Ir7Ga (Fm-3m), Ni substituting for Ir (next to 12 Ir), 14.3% Ni by GGA-PBEsol -> density of states within about 0.4 eV of the Fermi level 1.186 states/eV per atom
TaMo₂Si₃C₆ (P3m1) by rSCAN -> density of states within about 0.4 eV of the Fermi level 0.300 states/eV per atom
MgYIn (P31m), substitutional Cd impurity at the Mg site (Cd_Mg), site fraction 1/9 by SOGGA -> density of states within about 0.4 eV of the Fermi level 0.343 states/eV per atom
As₈Te₃ (R3̄m), 0.5 GPa by DFT-LDA (remark: doubtful: the k-mesh, or the interpolation on it, may be too coarse) -> density of states within about 0.4 eV of the Fermi level 0.182 states/eV per atom
SbGa5N5As (P3m1) by GAM -> density of states within about 0.4 eV of the Fermi level 0.078 states/eV per atom
BaMgGa (P4/nmm), Si substituting for Ga, 1 in 8 by r²SCAN -> density of states within about 0.4 eV of the Fermi level 0.628 states/eV per atom
CaCuBN (P4/nmm) by HSE -> density of states within about 0.4 eV of the Fermi level 0.224 states/eV per atom
BaSrZnCd₃Al₂Si₂ (P1) by mBEEF -> density of states within about 0.4 eV of the Fermi level 0.262 states/eV per atom
Pd6Au2Zn3Cd (I4mm) by r²SCAN+rVV10 -> density of states within about 0.4 eV of the Fermi level 0.233 states/eV per atom
Fe₂Rh₆B (Fm3̄m), substitutional Ga impurity at the B site (Ga_B), site fraction 1/4 by GGA-PBEsol -> density of states within about 0.4 eV of the Fermi level 0.964 states/eV per atom, spin polarisation near the Fermi level -5.55 %, net spin moment of the cell 32.91 μB, largest spin moment on one atom 3.302 μB
ScFeAl (Amm2), neutral antisite Sc on the Al sublattice (Sc_Al) (next to 2 Al, 4 Fe and 6 Sc), supercell of 36 atoms by GGA-PBEsol -> density of states within about 0.4 eV of the Fermi level 0.858 states/eV per atom, spin polarisation near the Fermi level -15.35 %, net spin moment of the cell 14.19 μB, largest spin moment on one atom 1.733 μB
Ta₂W₂MoN₅ (P6̄m2) by GGA-PBEsol -> density of states within about 0.4 eV of the Fermi level 0.371 states/eV per atom
Ru3CuAl6 (Amm2), neutral Al vacancy (site 2 of 6), 30-atom cell by GGA-PBEsol -> density of states within about 0.4 eV of the Fermi level 0.366 states/eV per atom
Zr4ZnInC2 (P-6m2), Cd substituting for Zn, 1 in 4 by HISS -> density of states within about 0.4 eV of the Fermi level 0.367 states/eV per atom
pyrite-type platinum diantimonide (Pa3̄) by N12 -> density of states within about 0.4 eV of the Fermi level 0.205 states/eV per atom
ScBi₄Se₇ (P3̄m1) by vdW-DF3-opt1 -> density of states within about 0.4 eV of the Fermi level 0.488 states/eV per atom